Calculated properties

BaZn5 (Pnma) / r²SCAN / energy above hull (E_hull) 0.0 meV/atom / cohesive energy Ec 1.83 eV/atom / D(EF) 0.42 per eV per atom / bare electronic specific heat coefficient γ 5.94 mJ/(mol K²) / crystal density 6.55 g/cm^3
rhombohedral C3S (Ca3SiO5) (R3m) / r²SCAN, quasi-harmonic to first order, at constant pressure, with the electrons' part, if any / r2SCAN isobaric heat capacity at 300 K 171.0 J/(mol K) [experiment: heat capacity 41.01 cal/(mol K) (hatrurite, 298 K)]
Zr5Bi3 (P63/mcm) / r²SCAN / energy above hull (E_hull) 39 meV/atom / cohesive energy Ec 4.81 eV/atom / D(EF) 0.64 per eV per atom / bare electronic specific heat coefficient γ 12.08 mJ/(mol K²) / crystal density 9.39 g/cm^3 / E_form (SOC) -0.364 eV/atom
trigonal ordered Ge0.5Sn0.5VC (P3m1) / PBEsol+DMFT / γ 21.861 mJ/(mol K²)
tetragonal Sc2MgFeC (P4/mmm) / r²SCAN / energy above hull (E_hull) 96 meV/atom / cohesive energy Ec 4.68 eV/atom / D(EF) 0.32 per eV per atom / bare electronic specific heat coefficient γ 3.75 mJ/(mol K²) / crystal density 3.71 g/cm^3
Au9In4 intermetallic / r²SCAN / volume change on formation from the elements -6.54 % / formation energy (E_form) -188 kJ/mol / reaction energy for formation from competing phases 29 kJ/mol / modulus of elasticity in tension 58.1 GPa / B0 113 GPa / modulus of elasticity in shear 21 GPa
Ag2MgSiS4 (I-4) / r²SCAN / S_vib at 50 K 45.6 J/(mol K) / S_vib at 100 K 100.8 J/(mol K) / S_vib at 200 K 190.4 J/(mol K) / S_vib at 298 K 256.8 J/(mol K) / S_vib at 600 K 387.2 J/(mol K) / S_vib at 1000 K 486.4 J/(mol K)
monoclinic Sr2P2Se6 (P2_1/c) / r²SCAN+rVV10 / S_vib at 50 K 55 J/(mol K) / S_vib at 100 K 146 J/(mol K) / S_vib at 200 K 277 J/(mol K) / S_vib at 298 K 365 J/(mol K) / S_vib at 600 K 531 J/(mol K) / S_vib at 1000 K 656 J/(mol K)
Ni3Zn (Pm-3m) / PBEsol+DMFT / γ 34.952 mJ/(mol K²)
rhombohedral Sc4RuIr2Sn (R-3m) / r²SCAN / energy above hull (E_hull) 72 meV/atom / cohesive energy Ec 5.84 eV/atom / D(EF) 0.30 per eV per atom / bare electronic specific heat coefficient γ 5.60 mJ/(mol K²) / crystal density 9.16 g/cm^3 / E_form (SOC) -0.840 eV/atom
tetragonal CeThSn6 (P4/mmm) / r²SCAN / energy above hull (E_hull) 10 meV/atom / cohesive energy Ec 4.16 eV/atom / D(EF) 0.72 per eV per atom / bare electronic specific heat coefficient γ 13.60 mJ/(mol K²) / crystal density 8.47 g/cm^3 / E_form (SOC) -0.474 eV/atom
tetragonal HfMn4P2 (P4_2/mnm) / r²SCAN / energy above hull (E_hull) 59 meV/atom / cohesive energy Ec 4.36 eV/atom / D(EF) 0.73 per eV per atom / bare electronic specific heat coefficient γ 12.04 mJ/(mol K²) / crystal density 8.48 g/cm^3 / E_form (SOC) -0.634 eV/atom
CaLuS2 (P4/mmm) / PET-OMAD-S (machine-learned potential) / minimum optical phonon frequency ω_min at the Γ point (imaginary modes negative) 88.90 cm-1 / orientation-averaged linear thermal expansion coefficient αL(300 K) 11.27 10⁻⁶/K / linear thermal expansivity normal to the c-axis at 300 K 10.49 10⁻⁶/K / CTE ∥ c at 300 K 12.84 10⁻⁶/K / heat-capacity-weighted average of the mode Grüneisen parameters at 300 K 1.322 / Cp(300 K) 93.56 J/(mol K)
tetragonal V2Si (I4/mcm) / PBEsol+DMFT / γ 10.017 mJ/(mol K²)
orthorhombic AuSn3Sb2 (Immm) / r²SCAN+rVV10 / energy above hull (E_hull) 129 meV/atom / cohesive energy Ec 3.24 eV/atom / D(EF) 0.46 per eV per atom / bare electronic specific heat coefficient γ 6.54 mJ/(mol K²) / crystal density 8.59 g/cm^3 / E_form (SOC) 0.069 eV/atom
cubic Ba4Sb3 (I-43d) / r²SCAN+rVV10 / energy above hull (E_hull) 31 meV/atom / cohesive energy Ec 3.75 eV/atom / D(EF) 1.10 per eV per atom / bare electronic specific heat coefficient γ 18.06 mJ/(mol K²) / crystal density 5.33 g/cm^3 / E_form (SOC) -1.290 eV/atom
rhombohedral Ti2CrMo3 (R-3m) / PBEsol+DMFT / γ 9.240 mJ/(mol K²)
rhombohedral CuPd3O6 (R3) / r²SCAN / energy above hull (E_hull) 109 meV/atom / cohesive energy Ec 3.79 eV/atom / D(EF) 0.37 per eV per atom / bare electronic specific heat coefficient γ 8.8 mJ/(mol K²) / crystal density 7.33 g/cm^3
CaHf(AsO4)2 (I-4m2) / r²SCAN / CV at 50 K 29 J/(mol K) / CV at 100 K 90 J/(mol K) / CV at 200 K 173 J/(mol K) / CV at 298 K 216 J/(mol K) / CV at 600 K 270 J/(mol K) / CV at 1000 K 288 J/(mol K)
MnS2 (Pnnm) / r²SCAN / energy above hull (E_hull) 160 meV/atom / cohesive energy Ec 3.67 eV/atom / D(EF) 0.24 per eV per atom / bare electronic specific heat coefficient γ 1.71 mJ/(mol K²) / crystal density 3.78 g/cm^3 [experiment: MnS2 (hauerite, Pa-3): density 3.5 g/cm³ (specific gravity of natural mineral)]
TiVPtS6 (Cm), -3% biaxial strain in the (010) plane / PBEsol+DMFT / γ 34.182 mJ/(mol K²)
orthorhombic V3Ga (vanadium-gallium) (Cmcm) / r²SCAN / energy above hull (E_hull) 29 meV/atom / cohesive energy Ec 4.46 eV/atom / D(EF) 0.49 per eV per atom / bare electronic specific heat coefficient γ 4.64 mJ/(mol K²) / crystal density 6.80 g/cm^3 [experiment: V3Ga (A15 (Cr3Si type), Pm-3n): density 6.6 g/cm³; V3Ga (Pm-3n): Sommerfeld coefficient 96.8 mJ/(mol K²)]
ScCu5 (P6/mmm) / r²SCAN / energy above hull (E_hull) 33 meV/atom / cohesive energy Ec 4.05 eV/atom / D(EF) 0.51 per eV per atom / bare electronic specific heat coefficient γ 7.20 mJ/(mol K²) / crystal density 7.34 g/cm^3
trigonal Pd7Pt2 (P-31m) / r²SCAN / energy above hull (E_hull) 7 meV/atom / cohesive energy Ec 4.47 eV/atom / D(EF) 1.48 per eV per atom / bare electronic specific heat coefficient γ 31.41 mJ/(mol K²) / crystal density 13.93 g/cm^3 / E_form (SOC) -0.021 eV/atom